According to DFT-r2SCAN, Na6HgCl8 in Fm-3m has a V/N of 23.6 Å³ per atom. According to DFT-r2SCAN, tetragonal CuGaSi2As4 in No. 121 has a V/N of 21.1 Å³ per atom. At the DFT-r2SCAN level, monoclinic K3LaF7 in No. 8 shows a mean Bader charge on potassium atoms of 0.90 e, a mean Bader charge on lanthanum atoms of 2.33 e and a mean Bader charge on fluorine atoms of -0.72 e. According to DFT-HSE06, a hydrogen interstitial defect adjacent to a substitutional arsenic dopant (H_i–As_C) in diamond (carbon) (remark: shallow levels aren't counted) has a minimum stable defect charge q of 0 e. At the r²SCAN+rVV10 level, monoclinic CrSbS4 in No. 12 shows an effective mass of electrons of 1.70 m₀. At the r²SCAN and r²SCAN+rVV10 level, monoclinic tellurium dioxide in No. 15 shows a highest polar LO phonon frequency of 722 1/cm. At the r²SCAN+rVV10 with HSE06 band edges level, P-3m1 BaMg2Sb2(0001) on P4mm PbTiO3(100) shows a valence band discontinuity ΔEv (positive if higher in BaMg2Sb2) of 2.41 eV and a conduction band discontinuity ΔEc (positive if higher in BaMg2Sb2) of 0.720 eV. According to DFT-PBEsol, a zinc atom occupying a nickel lattice site (ZnNi) (site 3 of 4) in tetragonal Sc2Ni9Ga in No. 123 (1 in 36) has an average DOS within approximately ±0.4 eV of the Fermi level of 0.915 states/eV per atom, a spin polarization around the Fermi energy of -18.43 % and a largest on-site spin moment of 0.308 μB. According to HSE06+D3, trigonal Sr2SeBr2 in No. 164 has a net magnetization of 0.00 μB per atom. At the r²SCAN+rVV10 level, orthorhombic beryllium bromide in No. 72 (at 600 K) shows a lattice thermal conductivity along [001] of 3.0 W/m-K. According to HSE06 with spin–orbit coupling, the CdS/Mg0.4375Zn0.5625Se heterojunction, coherently strained to (001)-oriented InP has a conduction band discontinuity ΔEc (positive if higher in Mg0.4375Zn0.5625Se) of 0.840 eV, a valence band discontinuity ΔEv (positive if higher in CdS) of -0.287 eV, a calculated energy gap of CdS of 2.092 eV and a calculated energy gap of Mg0.4375Zn0.5625Se of 2.645 eV. According to DFT-r2SCAN, rhombohedral MnScTi2O6 in No. 146 has a compression modulus of 189 GPa. At the r²SCAN+U shifted to the HSE06 gap level, monoclinic LiFeW2O8 in No. 15 shows a long-wavelength refractive index of 2.23, an electronic contribution to the dielectric constant of 4.97, an optical constant n at 589 nm of 2.31, a long-wavelength birefringence of 0.134, an optical birefringence at 589 nm of 0.155 and an Abbe coefficient of 19. According to r²SCAN+rVV10, C5H5NO3SZn in P21/c has an elastic constant C44 of 7.5 GPa, an elastic constant C55 of 13.5 GPa, an elastic constant C66 of 9.6 GPa, an elastic constant C15 of -2.8 GPa, an elastic constant C25 of -0.2 GPa and an elastic constant C35 of -11.0 GPa. According to r²SCAN+U, CuCr3O8 in C2/m has an effective density of states in the valence band at room temperature of 1e+20 cm⁻³, an energy separation to the next valence band of the same spin of 0.20 eV and an energy separation between the spin-up and spin-down valence-band maxima of 0.43 eV. According to DFT-r2SCAN, the (110) surface plane of tetragonal KNa2BN2 in No. 139 (top layer a half layer of Na, then KBN2) has a specific surface energy of 0.71 J m⁻². At the DFT-r2SCAN level, orthorhombic Tb3GaO6 in No. 36 shows a vibrational Helmholtz energy A_vib at 50 K of 60 meV per atom, a vibrational Helmholtz energy A_vib at 100 K of 58 meV per atom, a vibrational Helmholtz energy A_vib at 200 K of 48 meV per atom, a vibrational Helmholtz energy A_vib at 298 K of 30 meV per atom, a vibrational Helmholtz energy A_vib at 600 K of -63 meV per atom and a vibrational Helmholtz energy A_vib at 1000 K of -243 meV per atom. At the DFT-r2SCAN level, orthorhombic RhCu2Zn3 in No. 65 shows an occupation n_4d per Rh atom of 8.8, a Rh 4d-band center vs. EF (occupied states) of -2.47 eV, an occupation n_3d per Cu atom of 9.8, a Cu 3d-band center vs. EF (occupied states) of -3.42 eV, an occupation n_3d per Zn atom of 10 and a Zn 3d-band center vs. EF (occupied states) of -7.60 eV. At the DFT-r2SCAN level, monoclinic trizinc bis(orthophosphate) in No. 14 shows a calculated Eg of 4.02 eV. At the DFT-r2SCAN level, Sc5Ga2Sn2 in Cmce shows a gallium electric field gradient (Vzz) of 3.94 ×10²¹ V/m², an EFG asymmetry (Ga) of 0.25, a magnitude of e²qQ/h at the Ga site of 16.3 MHz, a highest-frequency Ga NQR line of 8.23 MHz, a tin electric field gradient (Vzz) of 14.8 ×10²¹ V/m² and an EFG asymmetry (Sn) of 0.07. According to r²SCAN with HSE06 band edges, a vacancy on the silver sublattice (VAg) in monoclinic K2Ag4S3 in No. 12 (site 4i at 0.49 0 0.62, in the growth that favours it most) has a formation energy (EF = Eg/2) of -0.04 eV. According to DFT-r2SCAN, hexagonal Sc3Ru3As2P in No. 189 has an avg. Bader vol. (Sc) of 10.2 Å^3, an avg. Bader vol. (Ru) of 18.1 Å^3, an avg. Bader vol. (As) of 21.1 Å^3 and an avg. Bader vol. (P) of 14.0 Å^3. At the r²SCAN+rVV10 level, monoclinic stannous fluoborate in No. 12 shows an elastic shear modulus of 13.0 GPa, a Young's modulus of 35.5 GPa, a Poisson ratio of 0.37, a crystallographic density Dx of 3.80 g/cm3, a bulk modulus of 41.8 GPa and a universal anisotropic index of 6.9. According to DFT-r2SCAN, rhombohedral Ca3YRhO6 in No. 167 has a density of states effective mass for electrons of 15 m₀, an effective conduction band density of states (300 K) of 1.4e+21 cm⁻³, a ΔE to next CB of 0.00 eV, an effective mass of a hole (m*h) of 4.1 m₀, an effective hole mass for density of states calculations of 7.9 m₀ and an effective density of states in the valence band at room temperature of 5.6e+20 cm⁻³.